rhombohedral O8Sb2Sr3 (R-3m, No. 166), ε_biax = -1% in the (0001) plane by GW (G0W0@r2SCAN) → theoretical smallest direct gap 5.108 eV
triclinic C3S8 (P-1, No. 2) by GAM → theoretical smallest direct gap 1.814 eV
InAl3As3P (Amm2), +3% shear strain between [100] and [001] by DFT (LDA) → theoretical smallest direct gap 1.026 eV
AlNbO4 (P2/c), +2% biaxial strain in the (100) plane by SCAN0 → theoretical smallest direct gap 5.785 eV
rhombohedral ordered Cd0.4Zn0.6Se0.6Te0.4 (R3m, No. 160) by hybrid DFT (HSE06) → theoretical smallest direct gap 0.927 eV
monoclinic BiS3ScSe2Sn2 (Cm, No. 8) by hybrid DFT (HSE06) → theoretical smallest direct gap 1.128 eV
tetragonal magnesium gold tin sulfide (MgAu2SnS4) (P-42m, No. 111) by r2SCAN0 → theoretical smallest direct gap 1.467 eV
monoclinic ordered Mg0.5Cd0.5S0.25Te0.75 (Cm, No. 8), at p = 0.5 GPa by HSEsol → theoretical smallest direct gap 2.076 eV
rhombohedral S5SeTeZn7 (R3m, No. 160) by hybrid DFT (HSE06) → theoretical smallest direct gap 1.210 eV
rhombohedral bismuth indium selenide (BiInSe3) (R3m, No. 160) by SCAN+rVV10 → theoretical smallest direct gap 0.972 eV
orthorhombic cadmium aluminum bromide (CdAlBr5) (Immm, No. 71) by hybrid DFT (HSE06) → theoretical smallest direct gap 1.346 eV
monoclinic silver gallium sulfide (AgGaS2) (Cc, No. 9), lattice fixed to that of AuGaS2 by TPSSh → theoretical smallest direct gap 1.969 eV [experiment: unstrained AgGaS2 (I-42d): band gap = 2.56 eV]
ScHSSe (Cmc21), +3% biaxial strain in the (010) plane by HSEsol → theoretical smallest direct gap 2.407 eV, median energy of the optical transitions 5.937 eV
hexagonal molybdenum nitride (MoN2) (P6_3/mmc, No. 194), +1.6% [1-100] uniaxial strain by GLLB-SC → theoretical smallest direct gap 1.615 eV
trigonal zinc cadmium oxide (ZnCd5O6) (P31m, No. 157) by M05-2X → theoretical smallest direct gap 4.144 eV
monoclinic KLi4Nb2S8Tl (Pm, No. 6) by hybrid DFT (HSE06) → theoretical smallest direct gap 3.470 eV, hole mass (harmonic mean over directions) 1.682 m_e